First-principles data

HSE12s predicts that MoRu3Al2 (space group P4/mmm) has a conventional cell volume of 80.92 Å³ and a number of atoms in the cell of 6.
r²SCAN+rVV10 predicts that Rb2Pd3S4 (space group Fmmm) has a conventional cell volume of 866.9 Å³ and a number of formula units Z of 4.
r²SCAN gives BaMg$_{2}$O$_{3}$ (space group Immm, orthorhombic) a conventional cell volume of 158.6 Å³ and a number of atoms in the cell of 12.
MACE-MPA-0 (machine-learned potential) gives WMo2Cr (space group F-43m) a conventional cell volume of 236.9 Å³ and a number of formula units Z of 4.
PET-OMat-S (machine-learned potential) predicts that Mo$_{3}$Al (space group Pm$\bar{3}$m, cubic) has a conventional cell volume (4 atoms) of 61.89 Å³.
MACE-MPA-0 (machine-learned potential) predicts that Ba$_{2}$CaSrNb$_{2}$O$_{9}$ (space group P$\bar{3}$m1, trigonal) has a conventional cell volume (15 atoms) of 240.5 Å³.
r²SCAN gives TiNb$_{3}$Al$_{6}$Pt$_{6}$ (space group Pmm2, orthorhombic) a conventional cell volume (Z = 1) of 249.1 Å³.
MACE-MPA-0 (machine-learned potential) predicts that VW3 (space group Fm-3m) has a conventional cell volume (Z = 4) of 247.7 Å³.
PET-OMat-S (machine-learned potential) predicts that Ag$_{2}$Te$_{2}$Se (space group C2/m, monoclinic) has a conventional cell volume (10 atoms) of 270.2 Å³.
LAK predicts that zinc-blende HfN has a conventional cell volume (Z = 4) of 119.0 Å³.
r²SCAN gives IrCuB (space group Fdd2, orthorhombic) a conventional cell volume of 561.1 Å³, a number of formula units Z of 16 and a volume per atom of 11.69 Å³.
rVV10 gives Li$_{3}$Al$_{2}$ (space group R$\bar{3}$m, rhombohedral) a conventional cell volume (hexagonal axes) of 239.8 Å³ and a number of formula units Z of 3.
r²SCAN predicts that ThV$_{2}$O$_{6}$ (space group C2/m, monoclinic) has a conventional cell volume (Z = 4) of 439.2 Å³ and a volume per atom of 12.20 Å³.
GGA-PBEsol gives Pb$_{3}$S$_{2}$Se (space group P2$_{1}$/m, monoclinic) a conventional cell volume of 317.8 Å³, a number of atoms in the cell of 12 and a volume per atom of 26.48 Å³.
HSE06 gives HfPtZn (space group P$\bar{6}$2m, hexagonal) a conventional cell volume (9 atoms) of 154.9 Å³ and a volume per atom of 17.21 Å³.
r²SCAN predicts that HfPt$_{4}$ (space group P4/mmm, tetragonal) has a conventional cell volume of 318.8 Å³, a number of formula units Z of 4 and a volume per atom of 15.94 Å³.
MACE-MPA-0 (machine-learned potential) predicts that PtBiTe (space group P213) has a conventional cell volume of 310.8 Å³, a number of formula units Z of 4 and a volume per atom of 25.90 Å³.
r²SCANh predicts that Cs2AgTlF6 (space group Fm-3m) has a conventional cell volume (40 atoms) of 766.5 Å³.
EAM (force field) predicts that Mo3Ag (space group P2/m) has a conventional cell volume (Z = 1) of 65.62 Å³ and a volume per atom of 16.40 Å³.
GGA-PBEsol predicts that antiperovskite Sc3AlC (space group Pm-3m) has a conventional cell volume (5 atoms) of 89.15 Å³.
r²SCAN+rVV10 predicts that NbS (space group P4/nmm, tetragonal) has a conventional cell volume of 63.00 Å³ and a number of atoms in the cell of 4.
r²SCAN+rVV10 predicts that Pb$_{2}$PoTe (space group I4$_{1}$/amd, tetragonal) has a conventional cell volume (Z = 4) of 563.2 Å³.
GGA-PBE predicts that RbBF4 (space group F-43m) has a conventional cell volume (24 atoms) of 875.5 Å³ and a volume per atom of 36.48 Å³.
r²SCAN+rVV10 predicts that Ba$_{2}$InSe$_{4}$ (space group P2$_{1}$/m, monoclinic) has a conventional cell volume (Z = 2) of 435.3 Å³ and a volume per atom of 31.09 Å³.
r²SCAN+D3(BJ) predicts that C3H5N3O8 (space group Cmc21) has a conventional cell volume of 739.8 Å³ and a number of formula units Z of 4.
LDA gives Sb$_{3}$Al$_{2}$P$_{3}$As$_{2}$ (space group Imm2, orthorhombic) a conventional cell volume (20 atoms) of 503.7 Å³ and a volume per atom of 25.19 Å³.
r²SCAN predicts that La$_{3}$Cu$_{3}$Bi$_{4}$ (space group I$\bar{4}$3d, cubic) has a conventional cell volume (40 atoms) of 1025 Å³.
EAM (force field) predicts that Co$_{4}$PtNi$_{4}$ (space group I4/mmm, tetragonal) has a conventional cell volume (Z = 2) of 202.6 Å³ and a volume per atom of 11.25 Å³.
LDA predicts that CuInTe$_{2}$ (space group P3m1, trigonal) has a conventional cell volume (4 atoms) of 114.5 Å³ and a volume per atom of 28.63 Å³.
SevenNet-0 (machine-learned potential) gives In$_{3}$NPAs (space group P3m1, trigonal) a conventional cell volume of 141.9 Å³ and a number of atoms in the cell of 6.
r²SCAN gives monoclinic RbK(O2)2 (space group No. 12) a conventional cell volume (12 atoms) of 218.3 Å³.
MACE-MPA-0 (machine-learned potential) gives Ba$_{2}$HfPbO$_{6}$ (space group P4/mmm, tetragonal) a conventional cell volume (Z = 1) of 155.9 Å³.